| Formula | Space group | Case | Functional | Remark | Calculated Eg [eV] | lab value |
|---|---|---|---|---|---|---|
| BaAl2SiS6 | P1 | - | r²SCAN | - | 3.26 | - |
| NaTaO3 | Cmmm | - | HSE06 | - | 3.79 | NaTaO3 (phase not stated): band gap = 4.0 eV (powder, NiO-loaded photocatalyst) |
| MgMnF4 | Cm | - | HSE06 | - | 5.85 | - |
| B2CLiN | Pnma, no. 62 | - | r²SCAN | - | 2.07 | - |
| Ge3O8Sn | C2/m, no. 12 | +1% uniaxial strain along [100] | HSE06@PBE | - | 3.11 | - |
| Al2TiV(110) surface | P4/mmm, no. 123 | 7.7 Å film | LDA | - | 0.00 | - |
| Bi4O18Sr2Ti5 | P1, no. 1 | - | HSE06 | - | 3.88 | - |
| Sb4O2S2TeSe | Cm | +2% uniaxial strain along [010] | GW (G0W0 from r2SCAN) | - | 1.41 | - |
| CaGe3O12Ti4 | R-3, no. 148 | - | r²SCAN | - | 1.62 | - |
| Au3Ca2Ga | R-3m, no. 166 | - | r2SCAN+rVV10 | - | 0.00 | - |
| C2SiTi | P-4m2, no. 115 | -1% uniaxial strain along [110] | HSEsol | - | 1.53 | - |
| Ca2O6ScTa | Fm-3m, no. 225 | - | DD-RSH-CAM | - | 5.89 | - |
| ZnSn(BO3)2 | R-3 | - | HSE06 | - | 5.17 | - |
| C19H16FN3O | P-1, no. 2 | - | HSE06 | - | 3.39 | - |
| Al3As5In2 | Cm, no. 8 | - | LDA | - | 0.72 | - |
| Hg6S3SeTe2 | C2/m, no. 12 | on the lattice of Pb6S3SeTe2 | PBEsol | doubtful: a control may not isolate what it is meant to, or may not be quite as described | 0.00 | - |